Q: What does r²SCAN give for CaTa4O8 (Cm)?
A: The energy above hull is 0.0 meV/atom, the cohesive energy is 7.32 eV/atom, the states at Fermi level is 0.12 per eV per atom, the unenhanced Sommerfeld coefficient is 3.6 mJ/(mol K²), the density is 9.35 g/cm³ and the formation energy with spin-orbit coupling is -2.963 eV/atom.

Task: estimate the r²SCAN result for Y2CoIrZn (Imm2).
Answer: energy above hull 43 meV/atom, cohesive energy 4.84 eV/atom, states at Fermi level 0.45 per eV per atom, unenhanced Sommerfeld coefficient 5.35 mJ/(mol K²), density 8.49 g/cm³ and formation energy with spin-orbit coupling -0.520 eV/atom

Q: What does r²SCAN give for Pu3SnC (Pm-3m)?
A: The energy above hull is 0.0 meV/atom, the cohesive energy is 4.68 eV/atom, the states at Fermi level is 1.11 per eV per atom, the unenhanced Sommerfeld coefficient is 13.10 mJ/(mol K²), the density is 12.08 g/cm³ and the formation energy with spin-orbit coupling is -0.557 eV/atom.

Q: What does r²SCAN+rVV10 give for La4SbSe3 (Cmmm)?
A: The energy above hull is 9 meV/atom, the cohesive energy is 5.56 eV/atom, the states at Fermi level is 0.49 per eV per atom, the unenhanced Sommerfeld coefficient is 9.12 mJ/(mol K²), the density is 6.37 g/cm³ and the formation energy with spin-orbit coupling is -2.081 eV/atom.

Task: estimate the r²SCAN+rVV10 result for K2MgU2Te6 (C2/m).
Answer: energy above hull 44 meV/atom, cohesive energy 3.89 eV/atom, states at Fermi level 0.15 per eV per atom, unenhanced Sommerfeld coefficient 4.0 mJ/(mol K²), density 5.46 g/cm³ and formation energy with spin-orbit coupling -1.098 eV/atom

Task: estimate the r²SCAN+U result for Co3W(PO4)6 (P1).
Answer: energy above hull 117 meV/atom, states at Fermi level 0.18 per eV per atom, unenhanced Sommerfeld coefficient 14.3 mJ/(mol K²), density 3.47 g/cm³ and states at Fermi level with spin-orbit coupling 0.18 per eV per atom

Task: estimate the r²SCAN result for La2Zr3Si4 (P21/c).
Answer: energy above hull 21 meV/atom, cohesive energy 5.70 eV/atom, states at Fermi level 0.67 per eV per atom, unenhanced Sommerfeld coefficient 14.31 mJ/(mol K²) and density 5.63 g/cm³

Task: estimate the r²SCAN result for ScNiZnIn (F-43m).
Answer: energy above hull 72 meV/atom, cohesive energy 3.52 eV/atom, states at Fermi level 0.45 per eV per atom, unenhanced Sommerfeld coefficient 4.24 mJ/(mol K²) and density 7.27 g/cm³

Q: What does r²SCAN give for BaAu6Al4 (P1)?
A: The energy above hull is 77 meV/atom, the cohesive energy is 3.87 eV/atom, the states at Fermi level is 0.26 per eV per atom, the unenhanced Sommerfeld coefficient is 6.7 mJ/(mol K²), the density is 10.53 g/cm³ and the formation energy with spin-orbit coupling is -0.529 eV/atom.

Q: What does r²SCAN give for Cr3PtP4 (Pm)?
A: The energy above hull is 122 meV/atom, the cohesive energy is 4.21 eV/atom, the states at Fermi level is 0.41 per eV per atom, the unenhanced Sommerfeld coefficient is 7.68 mJ/(mol K²), the density is 7.06 g/cm³ and the formation energy with spin-orbit coupling is -0.493 eV/atom.

Task: estimate the r²SCAN result for Zr6RuGa2 (P-62m).
Answer: energy above hull 40 meV/atom, cohesive energy 5.60 eV/atom, states at Fermi level 0.97 per eV per atom, unenhanced Sommerfeld coefficient 20.61 mJ/(mol K²) and density 7.17 g/cm³

Task: estimate the r²SCAN result for Zr5Co4Ru (P4/mmm).
Answer: energy above hull 4 meV/atom, cohesive energy 5.76 eV/atom, states at Fermi level 0.53 per eV per atom, unenhanced Sommerfeld coefficient 12.4 mJ/(mol K²) and density 7.89 g/cm³

Q: What does r²SCAN give for LaMoFe11 (Imm2)?
A: The energy above hull is 111 meV/atom, the cohesive energy is 4.57 eV/atom, the states at Fermi level is 0.65 per eV per atom, the unenhanced Sommerfeld coefficient is 20.0 mJ/(mol K²) and the density is 7.82 g/cm³.

Q: What does r²SCAN give for Y2Mn3Ge4 (Cmce)?
A: The energy above hull is 44 meV/atom, the cohesive energy is 4.28 eV/atom, the states at Fermi level is 0.37 per eV per atom, the unenhanced Sommerfeld coefficient is 7.92 mJ/(mol K²) and the density is 6.36 g/cm³.

Task: estimate the r²SCAN result for Ca2Ag3Al5 (Ibam).
Answer: energy above hull 44 meV/atom, cohesive energy 3.34 eV/atom, states at Fermi level 0.41 per eV per atom, unenhanced Sommerfeld coefficient 9.6 mJ/(mol K²) and density 4.35 g/cm³

Q: What does r²SCAN+rVV10 give for La2ZnSb4 (P-4m2)?
A: The energy above hull is 0.0 meV/atom, the cohesive energy is 3.99 eV/atom, the states at Fermi level is 0.37 per eV per atom, the unenhanced Sommerfeld coefficient is 6.09 mJ/(mol K²), the density is 6.93 g/cm³ and the formation energy with spin-orbit coupling is -0.953 eV/atom.